tetragonal Zn<sub>2</sub>SSe (P-4m2, #115), +3% equibiaxial strain in (001) / PBEsol / lowest optical phonon frequency at Γ (imaginary shown as negative) 79.42 cm-1 / ε<sub>∞</sub> (isotropic average) 6.836 / mean long-wavelength refractive index 2.615
BaMg2Sb2 (P-3m1), at 4.5 GPa / PBEsol / lowest optical phonon frequency at Γ (imaginary shown as negative) 77.51 cm-1 / direction-averaged lattice contribution to the thermal conductivity at 300 K 9.385 W/m·K / κ<sub>lat</sub> ⊥ c at 300 K 9.373 W/m·K / lattice thermal conductivity in the c direction at 300 K 9.409 W/m·K / isotropic average of the lattice thermal conductivity tensor at 300 K in the absence of isotopic disorder 9.577 W/m·K
cubic WRu<sub>2</sub>Al (Fm-3m, #225) / MACE-MPA-0 (machine-learned potential) / lowest optical phonon frequency at Γ (imaginary shown as negative) 107.3 cm-1
monoclinic Bi<sub>3</sub>Sb (Pm, #6) / PBEsol / lowest optical phonon frequency at Γ (imaginary shown as negative) 23.34 cm-1
tetragonal TiAgIr<sub>2</sub> (P4/mmm, #123), at the lattice parameters of TiAgAl<sub>2</sub> / PET-OMAD-S (machine-learned potential) / lowest optical phonon frequency at Γ (imaginary shown as negative) 44.50 cm-1
tetragonal AlNiBN (P4/nmm, #129) / PBEsol / lowest optical phonon frequency at Γ (imaginary shown as negative) -305.2 cm-1
WTaC (R3m) / SevenNet-l3i5 (machine-learned potential) / lowest optical phonon frequency at Γ (imaginary shown as negative) 106.0 cm-1
tetragonal Zn<sub>2</sub>SeTe (P-4m2, #115), uniaxially strained by +1% along [001] / PBEsol / lowest optical phonon frequency at Γ (imaginary shown as negative) 59.79 cm-1 / direction-averaged lattice contribution to the thermal conductivity at 300 K 12.29 W/m·K / κ<sub>lat</sub> ⊥ c at 300 K 12.41 W/m·K / lattice thermal conductivity in the c direction at 300 K 12.04 W/m·K / isotropic average of the lattice thermal conductivity tensor at 300 K in the absence of isotopic disorder 12.75 W/m·K
orthorhombic zinc monoantimonide (Pbca, #61), uniaxially strained by +2% along [100] / PBEsol / lowest optical phonon frequency at Γ (imaginary shown as negative) 33.09 cm-1
hexagonal HfMoN<sub>2</sub> (P-6m2, #187) / PBEsol / lowest optical phonon frequency at Γ (imaginary shown as negative) 96.78 cm-1
hexagonal trirubidium antimonide / PBEsol / lowest optical phonon frequency at Γ (imaginary shown as negative) 30.27 cm-1
Al3PN2 (I-4m2) / PBEsol / lowest optical phonon frequency at Γ (imaginary shown as negative) 172.3 cm-1
trigonal YGaN<sub>2</sub> (P3m1, #156) / PBEsol / lowest optical phonon frequency at Γ (imaginary shown as negative) 119.0 cm-1
B2 ScRu (Pm-3m), +1.5% uniaxial strain along [110] / SevenNet-l3i5 (machine-learned potential) / lowest optical phonon frequency at Γ (imaginary shown as negative) 163.2 cm-1
fluorite-type cobalt disilicide, uniaxially strained by +0.75% along [001] / PBE+rVV10L / lowest optical phonon frequency at Γ (imaginary shown as negative) 321.9 cm-1
D022 titanium trialuminide, (001) biaxial strain, ε<sub>∥</sub> = +1.5%, ε<sub>⊥</sub> = 0 / EAM (force field) (remark: doubtful: it relaxed to a cell whose proportions differ from the given one's by over 8%) / lowest optical phonon frequency at Γ (imaginary shown as negative) 217.3 cm-1
cubic TaWMo<sub>2</sub> (Fm-3m, #225) / r2SCAN / lowest optical phonon frequency at Γ (imaginary shown as negative) 165.8 cm-1 / λ 0.241 / electron mean free path at 300 K 18.58 nm
tetragonal CdZn<sub>2</sub>SeTe<sub>2</sub> (I-4m2, #119) / Stillinger-Weber (force field) / lowest optical phonon frequency at Γ (imaginary shown as negative) 70.75 cm-1
PdAg2Sn (Fm-3m) / PET-MAD-S 1.6 (machine-learned potential) / lowest optical phonon frequency at Γ (imaginary shown as negative) 94.38 cm-1
trigonal ZrW<sub>3</sub>Al<sub>2</sub>C<sub>2</sub> (P3m1, #156) / PBEsol / lowest optical phonon frequency at Γ (imaginary shown as negative) 63.61 cm-1 / phonon contribution to the basal-plane electrical resistivity at 300 K 17.97 μΩ-cm / c-axis resistivity due to electron-phonon scattering at 300 K 369.2 μΩ-cm / λ 0.362 / electron mean free path at 300 K 7.219 nm
trigonal HfTa<sub>2</sub>C<sub>3</sub> (P-3m1, #164) / PET-OMat-S (machine-learned potential) / lowest optical phonon frequency at Γ (imaginary shown as negative) 101.9 cm-1
delafossite copper(I) gallium oxide (R-3m, #166), pressurized to 2.5 GPa / vdW-DF-cx / lowest optical phonon frequency at Γ (imaginary shown as negative) 116.1 cm-1
trigonal Ti<sub>2</sub>AgAl (P3m1, #156) / PET-MAD-S 1.6 (machine-learned potential) / lowest optical phonon frequency at Γ (imaginary shown as negative) 63.28 cm-1
fluorite-type Al<sub>2</sub>Cu (Fm-3m, #225) / PBE / lowest optical phonon frequency at Γ (imaginary shown as negative) 250.3 cm-1